Computed values

r²SCAN gives Al4NSb3 (I-42m) a unit-cell volume (16 atoms) of 366.4 Å³. PET-OMAD-S (machine-learned potential) predicts that ZnAg<sub>2</sub>GeS<sub>2</sub>Te<sub>2</sub> (Fmm2) has a cell volume V (Z = 4) of 801.3 Å³ and a volume per atom of 25.04 Å³. r²SCAN+rVV10 predicts that Ga<sub>2</sub>SrP<sub>2</sub> (R-3m) has a unit cell volume (hexagonal axes, 15 atoms) of 332.1 Å³. GGA-PBE predicts that SiGe (I-4m2) has a unit cell volume of 69.51 Å³ and a number of formula units Z of 2. r²SCAN predicts that AlAuSc (P-62c) has a unit cell volume (18 atoms) of 331.9 Å³. HSE predicts that beta-sodium azide has a volume of the conventional unit cell (hexagonal axes, 12 atoms) of 178.4 Å³ and a volume per atom of 14.87 Å³. GGA-PBEsol gives ZnHgCd<sub>2</sub>Se<sub>4</sub> (R3m) a volume of the conventional unit cell (hexagonal axes) of 643.4 Å³, a number of formula units Z of 3 and a volume per atom of 26.81 Å³. PET-OMAD-S (machine-learned potential) gives FeSb<sub>2</sub> (iron diantimonide) (Pnnm) a cell volume V of 115.9 Å³, a number of formula units Z of 2 and a volume per atom of 19.32 Å³. GGA-PBEsol gives ZnAg<sub>2</sub>MgBa (Imm2) a conventional cell volume of 236.2 Å³ and a number of atoms in the cell of 10. PET-MAD-S 1.6+D3(BJ) (machine-learned potential) predicts that In<sub>4</sub>SbPBi<sub>2</sub> (I-4) has a volume of the conventional unit cell of 532.7 Å³ and a number of formula units Z of 2. MACE-MPA-0 (machine-learned potential) gives Ti3NO3 (R-3m) a volume of the unit cell (hexagonal axes) of 462.5 Å³, a number of formula units Z of 6 and a volume per atom of 11.01 Å³. MACE-MPA-0 (machine-learned potential) gives MoTa<sub>2</sub>N<sub>3</sub> (P-6) a volume of the conventional unit cell of 65.73 Å³ and a number of atoms in the cell of 6. r²SCAN gives IrNaO<sub>2</sub> (R-3m) a unit-cell volume (hexagonal axes) of 133.0 Å³ and a number of formula units Z of 3. r²SCAN gives Ta2CrCo (P4/mmm) a unit cell volume of 57.12 Å³ and a number of atoms in the cell of 4. MACE-MPA-0 (machine-learned potential) predicts that Ag<sub>8</sub>Pd (I4/mmm) has a unit-cell volume of 317.7 Å³, a number of formula units Z of 2 and a volume per atom of 17.65 Å³. GGA-PBEsol predicts that Al<sub>3</sub>InSbAs<sub>3</sub> (Pmm2) has a conventional cell volume of 205.6 Å³, a number of atoms in the cell of 8 and a volume per atom of 25.70 Å³.